With DFT-LDA, we obtain for BiLuO6Ti2 in P4/mmm a unit cell volume of 114.0 Å³, a number of formula units Z of 1 and a volume per atom of 11.40 Å³.

With DFT-LDA, we obtain for nickel dichloride in P42nm a unit cell volume (Z = 2) of 100.1 Å³.

With r²SCAN+rVV10, we obtain for Hf2SnSe6 in C2/m a cell volume V of 472.9 Å³ and a number of formula units Z of 2.

With DFT (PBEsol), we obtain for InMgSc2 in Cmcm a unit cell volume of 348.1 Å³ and a number of formula units Z of 4.

Calculations on zinc-blende gallium(III) arsenide with DFT (PBE) yield a cell volume V of 191.8 Å³ and a number of formula units Z of 4.

Calculations on In2P12Zn15 in C2/c with DFT (r2SCAN) yield a unit cell volume (Z = 4) of 2238 Å³.

With r²SCAN+rVV10, we obtain for H2I3O9Rb in P1 a unit cell volume (Z = 2) of 432.9 Å³.

Calculations on AuCuGa2Se4 in I-4 with DFT (PBEsol) yield a unit cell volume of 364.5 Å³ and a number of formula units Z of 2.

With r²SCAN+D3(BJ)-ATM, we obtain for CaOPdS2 in Cmcm a unit-cell volume (Z = 4) of 344.7 Å³.

With PET-MAD-S 1.6 (machine-learned potential), we obtain for GeSi3 in C2 a unit cell volume of 303.2 Å³ and a number of formula units Z of 4.

Calculations on LiMn2AsO6 in P1 with r²SCAN+U yield a unit cell volume of 200.4 Å³, a number of atoms in the cell of 20 and a volume per atom of 10.02 Å³.

Calculations on Mg3S16SrZn12 in I-43m with DFT (r2SCAN) yield a unit-cell volume of 1341 Å³ and a number of atoms in the cell of 64.

Calculations on Au2Cs3NaP2 in Pm with r²SCAN+rVV10 yield a cell volume V of 255.4 Å³, a number of formula units Z of 1 and a volume per atom of 31.92 Å³.

Calculations on KO2Sm in R-3m with DFT (r2SCAN) yield a cell volume (hexagonal axes, Z = 3) of 204.7 Å³.

With r²SCAN+rVV10, we obtain for ZnMnS2 in P3m1 a unit cell volume (4 atoms) of 81.04 Å³.

Calculations on Ni3Si5Tm2 in Ibam with DFT (PBE) yield a unit cell volume (Z = 4) of 590.8 Å³ and a volume per atom of 14.77 Å³.

With r²SCAN+rVV10, we obtain for Ce2P6Sr3Th in C2/m a unit cell volume (Z = 2) of 643.4 Å³.

With DFT (r2SCAN), we obtain for CGeTi3 in Cmcm a unit cell volume (20 atoms) of 277.0 Å³.

Calculations on Ag3Co2Cu3 in Amm2 with EAM (force field) yield a conventional cell volume (Z = 2) of 223.2 Å³.

With DFT (r2SCAN), we obtain for Zn4TlAs3 in Amm2 a volume of the unit cell (Z = 2) of 345.1 Å³.

Calculations on AsPTaV in Imm2 with DFT-LDA yield a unit cell volume of 117.8 Å³ and a number of atoms in the cell of 8.

Calculations on Pd2Ta3 in I4/mmm with DFT (r2SCAN) yield a unit cell volume of 166.9 Å³, a number of formula units Z of 2 and a volume per atom of 16.69 Å³.

Calculations on Be3MgO4 in Pmn21 with hybrid DFT (HSE06) yield a volume of the conventional unit cell of 126.1 Å³ and a number of atoms in the cell of 16.

Calculations on B2 ZnY in Pm-3m with rev-vdW-DF2 yield a cell volume (Z = 1) of 44.65 Å³ and a volume per atom of 22.33 Å³.